{"formula": "NbWSe4", "sg": "P-6m2, No. 187", "xc": "GFN1-xTB (tight binding)", "cell volume V [Å³]": 109.9, "number of atoms in the cell": 6, "volume per atom [Å³]": 18.32}
{"formula": "karrooite (magnesium dititanate)", "xc": "r²SCAN", "cell volume V (32 atoms) [Å³]": 363.2}
{"formula": "Zr2CN", "sg": "P4/mmm, No. 123", "xc": "PET-MAD-S 1.6 (machine-learned potential)", "cell volume V [Å³]": 50.42, "number of atoms in the cell": 4, "volume per atom [Å³]": 12.61}
{"formula": "BiSc6O12", "sg": "R-3, No. 148", "xc": "r²SCAN", "cell volume V (hexagonal axes, 57 atoms) [Å³]": 671.5}
{"formula": "LiTlTe", "sg": "Pnma, No. 62", "xc": "r²SCAN+rVV10", "cell volume V [Å³]": 324.6, "number of formula units Z": 4}
{"formula": "IrIn15Sb16", "sg": "I-4m2, No. 119", "xc": "r²SCAN+rVV10", "cell volume V (Z = 2) [Å³]": 2179}
{"formula": "TiSTe", "sg": "P63mc, No. 186", "xc": "r²SCAN+rVV10", "cell volume V (6 atoms) [Å³]": 141.4}
{"formula": "Na2UO4", "sg": "Cmmm", "xc": "GAM", "cell volume V [Å³]": 237.8, "number of atoms in the cell": 14}
{"formula": "Ti2TlC", "sg": "P4/nmm, No. 129", "xc": "r²SCAN", "cell volume V (Z = 2) [Å³]": 127.9, "volume per atom [Å³]": 15.99}
{"formula": "CeZr2Si2H", "sg": "P4/mmm, No. 123", "xc": "GGA-PBE", "cell volume V [Å³]": 108.4, "number of atoms in the cell": 6, "volume per atom [Å³]": 18.07}
{"formula": "Sr3Sc4O9", "sg": "R32, No. 155", "xc": "r²SCAN", "cell volume V (hexagonal axes, Z = 3) [Å³]": 657.1}
{"formula": "Pd3Cu2", "sg": "C2/m, No. 12", "xc": "PET-OMat-S (machine-learned potential)", "cell volume V [Å³]": 140.6, "number of atoms in the cell": 10}
{"formula": "Mg3ZnS3Te", "sg": "Pm, No. 6", "xc": "HSE", "cell volume V [Å³]": 194.3, "number of formula units Z": 1}
{"formula": "ScRhNiCu", "sg": "F-43m, No. 216", "xc": "GGA-PBEsol", "cell volume V (16 atoms) [Å³]": 216.5}
{"formula": "Rb2ZnHgF6", "sg": "Fm-3m, No. 225", "xc": "GGA-PBEsol", "cell volume V [Å³]": 641.7, "number of formula units Z": 4}
{"formula": "BiZrO4", "sg": "P-1, No. 2", "xc": "r²SCAN", "cell volume V (24 atoms) [Å³]": 318.5}
{"formula": "PbZn4Te5", "sg": "R3m, No. 160", "xc": "PET-OMAD-S+D3(BJ) (machine-learned potential)", "cell volume V (hexagonal axes, 30 atoms) [Å³]": 893.5, "volume per atom [Å³]": 29.78}
{"formula": "Mg2YCAs", "sg": "P4mm", "xc": "SCAN", "cell volume V [Å³]": 93.04, "number of formula units Z": 1}
{"formula": "LaNiSn", "sg": "P-62m, No. 189", "xc": "GGA-PBEsol", "cell volume V (Z = 3) [Å³]": 192.1}
{"formula": "Zn3NF3", "sg": "Pm-3m, No. 221", "xc": "r²SCAN+D3(BJ)", "cell volume V (Z = 1) [Å³]": 76.06}
{"formula": "yttrium sesquisulfide", "sg": "R-3, No. 148", "xc": "MACE-MPA-0 (machine-learned potential)", "cell volume V (hexagonal axes) [Å³]": 804.7, "number of formula units Z": 6}
{"formula": "CaNb3C4", "sg": "R-3m, No. 166", "xc": "r²SCAN", "cell volume V (hexagonal axes) [Å³]": 293.8, "number of formula units Z": 3}
{"formula": "Ga2AlIn3N6", "sg": "P1, No. 1", "xc": "r²SCAN", "cell volume V (Z = 1) [Å³]": 158.4}
{"formula": "IrSiAsP", "sg": "P21/c, No. 14", "xc": "r²SCAN", "cell volume V (32 atoms) [Å³]": 539.8, "volume per atom [Å³]": 16.87}
{"formula": "Li5Fe3S6", "sg": "Cm, No. 8", "xc": "r²SCAN", "cell volume V [Å³]": 498.7, "number of formula units Z": 2}
{"formula": "Ba2SrSn3O9", "sg": "P4/mmm, No. 123", "xc": "GGA-PBE", "cell volume V [Å³]": 214.8, "number of atoms in the cell": 15}
{"formula": "InAl4AsSb2P2", "sg": "Imm2", "xc": "GGA-PBEsol", "cell volume V [Å³]": 504.2, "number of formula units Z": 2}
{"formula": "Co2Ag3Al3", "sg": "P4/mmm", "xc": "GGA-PBEsol", "cell volume V (8 atoms) [Å³]": 112.1}
{"formula": "HgBiOSe", "sg": "C2, No. 5", "xc": "MACE-MPA-0 (machine-learned potential)", "remark": "doubtful", "cell volume V (16 atoms) [Å³]": 403.7}
{"formula": "sodium hydroselenide", "sg": "Cc, No. 9", "xc": "PET-OMAD-S (machine-learned potential)", "cell volume V [Å³]": 289.2, "number of atoms in the cell": 12}
{"formula": "HfTiCu", "sg": "P4/nmm, No. 129", "xc": "PET-MAD-S 1.6 (machine-learned potential)", "cell volume V (6 atoms) [Å³]": 100.7}
{"formula": "GeO2", "sg": "Pa-3", "xc": "r²SCAN", "cell volume V (Z = 4) [Å³]": 103.4, "volume per atom [Å³]": 8.620}